crystal & space group & functional & V/N [Å3/atom] \\
\hline
Co$_2$SbO$_6$ & P$\bar{3}$1m, No. 162 & r2SCAN meta-GGA & 9.4 \\
HgZn$_4$Se$_2$Te$_3$ & R3m, No. 160 & PET-OMat-S+D3(BJ) (machine-learned potential) & 27.2 \\
LaIr$_3$Pt$_2$ & P6/mmm, No. 191 & MACE-MPA-0 (machine-learned potential) & 18.6 \\
AlCrS$_3$ & Cmc2$_1$, No. 36 & r2SCAN+rVV10 & 19.3 \\
Ti$_2$MoSb & P4/mmm, No. 123 & r2SCAN meta-GGA & 17.3 \\
HfPdCuSi2 & I-4m2 & r2SCAN meta-GGA & 14.8 \\
Li$_3$RhO$_4$ & C2/m, No. 12 & r2SCAN meta-GGA & 8.8 \\
Cr$_3$CoB$_2$ & Fmm2, No. 42 & r2SCAN meta-GGA & 9.0 \\